Simulation summary

In the lab, TlF (Pbcm) shows a density of 8.23 g/cm³ (277 K) and a cohesive energy of 582 kJ/mol, or 3.02 eV per atom (heats of formation). PBE predicts that thallium fluoride (TlF) (space group Cmcm, no. 63) has a D_calc of 7.09 g/cm^3, an energy relative to competing phases of 9 meV/atom and a cohesive energy Ec of 3.31 eV per atom. r²SCAN+rVV10 gives CsRb₂TaTe₅ (space group P2₁, no. 4) a D_calc of 5.54 g/cm^3, an energy relative to competing phases of 28 meV/atom, a cohesive energy Ec of 3.45 eV per atom and a density of states at the Fermi energy of 0.37 per eV per atom. r2SCAN predicts that Ir₂B₃ (space group Cm, no. 8) (no spin) has a D_calc of 13.49 g/cm^3, a cohesive energy Ec of 6.69 eV per atom and a density of states at the Fermi energy of 0.213 per eV per atom. PBE gives LaRhTe (space group Pnma) a D_calc of 8.24 g/cm^3, an energy relative to competing phases of -6 meV/atom, a cohesive energy Ec of 5.25 eV per atom and a density of states at the Fermi energy of 0.08 per eV per atom. r²SCAN+U predicts that Cs3FeO4 (space group Cmm2) has a D_calc of 2.33 g/cm^3 and an energy relative to competing phases of 117 meV/atom. When ThS2 (Pnma) is measured, the density is 7.3 g/cm³ (pycnometry) and the cohesive energy is 6.15 eV per atom (heats of formation). r2SCAN predicts that thorium disulfide (ThS₂) (space group P6̄2m, no. 189) has a D_calc of 7.30 g/cm^3, an energy relative to competing phases of 25 meV/atom and a cohesive energy Ec of 6.24 eV per atom. PBE gives Sc2Hf5O13 (space group C2/m) a D_calc of 6.99 g/cm^3, an energy relative to competing phases of 47 meV/atom and a cohesive energy Ec of 7.49 eV per atom. r²SCAN+U predicts that Fe₂Nb₂O₇ (space group Imm2, no. 44) has a D_calc of 4.72 g/cm^3. r²SCAN+U gives LiNiFe2O4 (space group P1) a D_calc of 5.37 g/cm^3 and an energy relative to competing phases of 54 meV/atom. r2SCAN gives MgInF₃ (space group Pm3̄m, no. 221) a D_calc of 4.82 g/cm^3, an energy relative to competing phases of 95 meV/atom and a cohesive energy Ec of 4.30 eV per atom. PBEsol gives ordered Cd₀.₅Zn₀.₅Se (space group P3m1, no. 156) a D_calc of 5.511 g/cm^3, an average nearest-neighbour interatomic distance of 2.495 angstrom, a unit cell dimension a of 4.131 angstrom, a length of lattice vector c of 6.843 angstrom and a ⟨dNN⟩ (Se site, 4-fold coordination) of 2.545 angstrom. r2SCAN predicts that MnVF₆ (space group R3̄, no. 148) has a D_calc of 3.54 g/cm^3 and an energy relative to competing phases of -19 meV/atom.